Computed values

| Crystal | Symmetry | Method | Remark | Result |
|---|---|---|---|---|
| Cu2Fe2AsSb | P4mm, tetragonal | DFT-LDA | another spin order may be lower | net magnetic moment 4.23 μB/formula unit |
| MnRu3 | P63/mmc, hexagonal | r2SCAN meta-GGA | - | total spin moment per formula unit 1.2 μB |
| CrPt4PdP | P4/mmm, tetragonal | r²SCAN+rVV10 | another spin order may be lower | magnetic moment 3.44 μB per formula unit |
| MnFe3 | C2/m, monoclinic | DFT (PBE) | - | net magnetic moment 0.00 μB per formula unit |
| SbRuFe2O6 | R3 | DFT (PBE) | another spin order may be lower | net magnetic moment 0.98 μB per formula unit |
| CuMnCl4 | Cmmm | DFT (PBE) | doubtful: it relaxed to a cell whose proportions differ from the given one's by over 8%; another spin order may be lower | magnetic moment 4.00 μB/formula unit |
| Na2FeCl4 | Pbam | r²SCAN+U | - | magnetic moment 0.00 μB per formula unit |
| MgAu2O4 | P2/m, monoclinic | r2SCAN meta-GGA | - | total spin moment per formula unit 0.00 μB |
| NiInCl3 | Pm-3m, cubic | HSE06+D3 | - | magnetic moment 0.00 μB/formula unit |
| In8Ga6AlMoF32 | P-1 | r2SCAN meta-GGA | the magnetic order is undecided | total magnetic moment per formula unit 3.00 μB |
| chromium niobate | I-4m2, tetragonal | DFT (PBEsol) | - | total magnetic moment 2.95 μB per formula unit |
| double perovskite LiLa2OsO6 | - | r2SCAN meta-GGA | - | net moment per formula unit 0.00 μB |
| ZrTeCl2 | Imm2 | r²SCAN+D4 | - | net moment 0.00 μB/formula unit |
| K2InTiI6 | P1, triclinic | r²SCAN+U+rVV10 | - | total spin moment 0.00 μB/formula unit |
| SnO(SeO4) | C2/c, monoclinic | r²SCAN+rVV10 | - | net moment per formula unit 0.00 μB |
| LiCaN | Pnma, orthorhombic | HSE06 hybrid DFT | - | total spin moment per formula unit 0.00 μB |
| LiAuF2 | R-3m, rhombohedral | r2SCAN meta-GGA | - | total magnetic moment per formula unit 0.00 μB |
| Al2BiSb | I-42d, tetragonal | HSE06+D3 | - | net magnetic moment 0.00 μB per formula unit |
| Y3O | R-3c, rhombohedral | r2SCAN meta-GGA | - | magnetic moment 0.00 μB per formula unit |
| LuBiO3 | R-3, rhombohedral | r²SCANh | - | total moment μ_tot 0.00 μB per formula unit |
| Hf3TiSn4O12 | Pm, monoclinic | HSE06 hybrid DFT | - | magnetic moment per formula unit 0.00 μB |
| RbCrF6 | R-3, rhombohedral | BLYP | - | net magnetic moment 1.00 μB per formula unit |
| NdSc3O8 | Cm, monoclinic | GAM | another spin order may be lower | total spin moment 3.0 μB/formula unit |
| Sc2RuFeO6 | R3, rhombohedral | HSE06 hybrid DFT | doubtful; another spin order may be lower | total magnetic moment 4.0 μB/formula unit |
| Cr9CoB6 | I4/m, tetragonal | r2SCAN meta-GGA | - | total magnetic moment per formula unit 0.00 μB |
| LuZnSi | P63/mmc | r2SCAN meta-GGA | - | net magnetic moment 0.00 μB/formula unit |
| CsPuH2Br8 | P-1 | r²SCAN+rVV10 | - | net moment 0.00 μB/formula unit |
| MgHgCd2S4 | Pmn21, orthorhombic | r²SCAN+rVV10 | - | magnetic moment 0.00 μB/formula unit |
| GaNbO2 | R3m, rhombohedral | r2SCAN meta-GGA | - | magnetic moment 0.00 μB per formula unit |
| tetraphosphorus tetrasulfide | Cmc21, orthorhombic | r²SCAN+D4 | - | net magnetic moment 0.00 μB per formula unit |
| SrDy3Si4 | Pmn21, orthorhombic | r²SCAN+rVV10 | 4f moments left out | net moment 0.00 μB/formula unit |
| cubic GaV4Se8 | - | revPBE+D3 | - | total magnetic moment per formula unit 5.00 μB |